When ErNaCl₄ (P2/c, no. 13) (evaluated at temperature T = 300 K) is calculated with r2SCAN+rVV10, the a-axis κph within one 100 nm crystallite is 0.70 W m⁻¹ K⁻¹, the κL ∥ b (within one 100 nm grain) is 0.72 W m⁻¹ K⁻¹ and the phonon thermal conductivity in the c direction inside one 100 nm grain is 0.96 W m⁻¹ K⁻¹.
We ran r2SCAN+rVV10 on MgTlCsBr₆ (P312, no. 149) and found that its electron occupation of the 5p subshell per cesium atom is 6.0, its cesium 5p band centre (filled states only, valence band top at zero) is -6.47 eV, its electron occupation of the 6s subshell per thallium atom is 1.1, its thallium 6s band centre (filled states only, valence band top at zero) is -5.35 eV, its electron occupation of the 6p subshell per thallium atom is 1.4 and its electron occupation of the 4p subshell per bromine atom is 5.5.